First-principles data

[r2SCAN meta-GGA] tetragonal BaPt4Al4 [I4/m, no. 87]: elastic stiffness constant C16 = 3.4 GPa
[DFT (PBEsol)] tetragonal TiRhCu2Al8 [P422, no. 89]: min. optical phonon freq. at Γ (imag. as negative) = 82.36 1/cm, ab-plane electron-phonon resistivity at 300 K = 112.4 μΩ-cm, phonon-limited resistivity along the c axis at 300 K = 52.06 μΩ-cm, λ_ep = 1.060, average distance an electron travels between collisions at 300 K = 2.235 nm
[TM] tetragonal Sc2NbSi2 [P4/mbm, no. 127], hafnium on the scandium site (Hf(Sc)), substituted fraction x = 1/12: D(E) averaged from about 0.4 eV below to about 0.4 eV above E_F = 0.779 states/eV per atom
[r2SCAN meta-GGA] La2AgZn2 [C2/m]: spectral reflectance R(λ) at 450 nm = 55 %, spectral reflectance R(λ) at 550 nm = 63 %, spectral reflectance R(λ) at 633 nm = 64 %, spectral reflectance R(λ) at 650 nm = 65 %
[r2SCAN+U] monoclinic Rb2MgV3F12 [C2/m, no. 12]: average volume per atom = 15 Å3/atom
[r2SCAN meta-GGA] C14 ScRu2: rms atomic displacement of scandium per Cartesian direction at 298 K = 0.084 Å, rms atomic displacement of ruthenium per Cartesian direction at 298 K = 0.073 Å
[r2SCAN shifted to the HSE06 gap] tetragonal BaCuCm2O5 [P4/mbm, no. 127]: threshold energy for direct absorption of 1 per micrometer = 3.77 eV, computed absorption onset energy minus bandgap = 0.40 eV, threshold energy for direct absorption of 10 per micrometer = 4.03 eV, direct contribution to the absorption coefficient at 589 nm = 0.00 per μm, ideal PCE at 0.5 μm absorber thickness (direct transitions only) = 0.4 %
[HSE06+SOC] rhombohedral BiSb3Te6 [R3m, no. 160]: intrinsic Seebeck coefficient along the a axis at 300 K = 103 μV/K, intrinsic Seebeck coefficient along the a axis at 600 K = 49 μV/K
[DFT (PBEsol)] rhombohedral ordered Hf0.75Ti0.25N [R-3m, no. 166]: average volume per atom = 11 Å3/atom
[r2SCAN meta-GGA] monoclinic Y6Ge2As3Se [C2/m, no. 12]: number of 4d electrons per yttrium atom in filled states = 1.9, number of 4s electrons per germanium atom in filled states = 1.4, band center ε_4s − E_F of occupied Ge states = -7.62 eV, number of 4p electrons per germanium atom in filled states = 3.2, band center ε_4p − E_F of occupied Ge states = -1.11 eV, number of 4s electrons per arsenic atom in filled states = 1.5
[r2SCAN+rVV10] orthorhombic RbO(011) with a tetragonal Ba2OTe(001) overlayer: W_sep = 0.207 J/m^2, shortest nearest-neighbour distance across the interface = 3.62 Å, potential step due to the interface dipole = 0.539 eV
[HSE06 hybrid DFT] TaIr [Pmma], Ca substituting for Ta (site 1 of 2), 1 in 12 (remark: doubtful: it includes the strain energy of another functional's geometry): ΔE_sub = 2.3 eV
[r2SCAN+rVV10] 4Hc-tantalum diselenide: exfoliation energy = 22.7 meV/Å², non-dispersion part of the exfoliation energy = 4.77 meV/Å²
[r2SCAN meta-GGA] cubic Ca3GaO [Pm-3m, no. 221], (100) surface plane (remark: on the Ca2O side of (100), N next to Ca, H to O): r2SCAN energy of NH3 fragments coadsorbed on neighboring sites = -0.20 eV
[HSE06 hybrid DFT] In2SeS2 [P-3m1], S vacancy (remark: further charges may be stable; By its imaginary polar vibration the perfect crystal would distort at 0 K, and these numbers are for the undistorted form): (2+/+) CTL above the VBM = 1.05 eV, (2+/+) CTL below the CBM = 0.00 eV, (+/0) CTL above the VBM = 1.05 eV, (+/0) CTL below the CBM = 0.00 eV
[r2SCAN meta-GGA] monoclinic cadmium tellurate [P2/c, no. 13]: m_e* = 0.27 m0
[r2SCAN meta-GGA] monoclinic CoPdSb4 [P2/m, no. 10]: shear modulus μ = 48.1 GPa, E-modulus = 124 GPa, Poisson's ratio ν = 0.29, mass density = 8.21 g/cm³, bulk modulus −V(∂P/∂V) = 99.2 GPa, A^U = 2.2
[r2SCAN meta-GGA] cubic lithium aluminate [Fd-3m, no. 227]: mass density = 3.46 g/cm³, formation energy ΔE_cp relative to the most competing phases = 9 meV/atom, cohesive energy = 5.67 eV/atom [expt.: LiAlO2 (phase not stated): density 2.55 g/cm³]
[r2SCAN meta-GGA] monoclinic Ca3Pu2TaN6 [C2/m, no. 12]: Pu-site μ_spin magnitude (incl. SOC) = 3.73 Bohr magnetons, net spin magnetisation including spin-orbit coupling = 8.64 μB per formula unit
[HSE06 hybrid DFT] CuCrO2 [Cmcm], +3% uniaxial strain along [100], other dimensions held: computed bandgap energy = 3.2 eV [expt.: unstrained CuCrO2 (R-3m): band gap 3.2 eV]
[r2SCAN+D4] monoclinic Se2Br [C2/m, no. 12] (remark: doubtful: it includes the strain energy of another functional's geometry): formation enthalpy = -0.1 eV/atom
[r2SCAN meta-GGA] BiScO3 [P21/c]: ratio of bulk modulus to shear modulus = 1.72, longitudinal sound velocity = 4.52 km s⁻¹, shear wave velocity = 2.59 km s⁻¹, Debye velocity = 2.87 km s⁻¹, Debye temperature = 355 K, minimum lattice thermal conductivity κ_min = 0.93 W/(m·K)
[r2SCAN+rVV10] rhombohedral Pt2SnBi3 [R-3, no. 148]: shear modulus μ = 28 GPa, E-modulus = 76 GPa
[r2SCAN+rVV10 with HSE06 band edges] rhombohedral CdIn4As4S [R3m, no. 160], lithium on the cadmium site (Li(Cd)), growth conditions giving the lowest defect formation energy: defect formation energy E^f for a mid-gap Fermi level = 0.62 eV